Co2TaAl (Fm-3m)
functional: DFT (r2SCAN)
permittivity at 633 nm (ε1): 22

Zr₃AgGa₃ (C2/m, no. 12)
functional: DFT (r2SCAN)
permittivity at 633 nm (ε1): -0.47
permittivity at 633 nm (ε2): 15

Ti₂PdAl (Cmmm, no. 65)
functional: DFT (r2SCAN)
permittivity at 633 nm (ε1): -2.7
permittivity at 633 nm (ε2): 17

LaYGa₆ (P-6m2, no. 187)
functional: DFT (r2SCAN)
permittivity at 633 nm (ε1): -13
permittivity at 633 nm (ε2): 35

HfTi₂NiCu₂Al₃ (Amm2, no. 38)
functional: DFT (r2SCAN)
permittivity at 633 nm (ε1): -0.71
permittivity at 633 nm (ε2): 23

Pd₂Zn₆Al (C2/m, no. 12)
functional: DFT (r2SCAN)
permittivity at 633 nm (ε1): -7.6
permittivity at 633 nm (ε2): 19

HfPd8 (I4/mmm)
functional: DFT (r2SCAN)
permittivity at 633 nm (ε1): -2.6
permittivity at 633 nm (ε2): 18

ThReI (R-3m, no. 166)
functional: r2SCAN+rVV10
permittivity at 633 nm (ε1): 10
permittivity at 633 nm (ε2): 9.6

FeCo₃ (Fm-3m, no. 225)
functional: DFT (r2SCAN)
permittivity at 633 nm (ε2): 18

KAuSn₃ (I4mm, no. 107)
functional: DFT (r2SCAN)
permittivity at 633 nm (ε1): 2.9
permittivity at 633 nm (ε2): 12

MgIr₄Zn₈ (I4/mmm, no. 139)
functional: DFT (r2SCAN)
permittivity at 633 nm (ε1): -4.6
permittivity at 633 nm (ε2): 6.7

Au₂RhIn (P4/mmm, no. 123)
functional: DFT (r2SCAN)
permittivity at 633 nm (ε1): -0.09
permittivity at 633 nm (ε2): 17

Sr₂AgSn₃ (Cm, no. 8)
functional: DFT (r2SCAN)
permittivity at 633 nm (ε1): 3.2
permittivity at 633 nm (ε2): 21

Zn4Ga4Al (I4/mmm)
functional: DFT (r2SCAN)
permittivity at 633 nm (ε1): -47
permittivity at 633 nm (ε2): 31

Sc₃NiIr₂ (Cmmm, no. 65)
functional: DFT (r2SCAN)
permittivity at 633 nm (ε1): -4.6
permittivity at 633 nm (ε2): 10

TiTaRh6 (P4/mmm)
functional: DFT (r2SCAN)
permittivity at 633 nm (ε1): 7.9
permittivity at 633 nm (ε2): 48